Simulation summary

TlMgBr2Cl (P4/mmm) was studied in r2SCAN+rVV10 shifted to the HSE06 gap, where its refractive index at long wavelengths equals 1.99, its electronic permittivity equals 3.95, its refractive index at 589 nm equals 2.05, its birefringence at long wavelengths equals 0.008, its birefringence at 589 nm equals 0.011 and its Abbe number equals 24.

Ca2LaRh (Cmcm) was studied in r2SCAN meta-GGA, where its quadrupole coupling size (La) equals 14.1 MHz, its highest NQR line (La) equals 2.97 MHz, its field gradient Vzz (Rh) equals -13.4 ×10²¹ V/m² and its field gradient's asymmetry (Rh) equals 0.42.

The (0 1 0) surface of ScPd6Ga2 (C2/m) (film thickness 4.5 Å) was studied in r2SCAN meta-GGA, where its surface energy equals 1.20 J/m2.

NbO-type ReN was studied in r2SCAN meta-GGA, where its volume equals 11.0 Å³/atom.

BaSc2S4 (Pnma) was studied in r2SCAN meta-GGA, where its electronic permittivity equals 6.47, its ionic permittivity equals 10.3, its refractive index equals 2.54, its birefringence equals 0.112, its reflectance below the gap equals 0.190 and its electronic polarisability equals 24.7 Å³ per formula unit.

Within r2SCAN meta-GGA, CrMn2Pd (Fm-3m) is found to have a largest atomic moment of 3.98 μB, a magnetisation of 0.95 T, a size of the spin polarisation at Fermi level of 15 % and a lead of parallel spins over the best other order of -450 meV per magnetic atom.

Within Boltzmann equation in the hybrid HSE06, AgZn2AlS4 (I-42m) is found to have a share of the lattice thermal conductivity that is tunnelling between modes at 300 K by the Boltzmann equation in HSE06 of 1.82 %, a ratio of the best direction's lattice thermal conductivity to the worst's at 300 K by the Boltzmann equation in HSE06 of 1.36, a lattice thermal conductivity in its worst direction at 300 K by the Boltzmann equation in HSE06 of 4.12 W/(m K), a mean width of the phonons, as a share of their frequency, in HSE06 at 300 K of 2.1 % and a mean lattice thermal conductivity at 300 K by the Boltzmann equation in HSE06 of 5.11 W/(m K).

IrO2 (101) (P42/mnm) with a Mg(OH)2 (0001) (P-3m1) overlayer was studied in r2SCAN+rVV10 (remark: an idealized interface; this method failed its lab check), where its inverse interface capacitance with relaxed ions equals -13.5 m²/F and its added equivalent oxide thickness with relaxed ions equals -4.7 Å.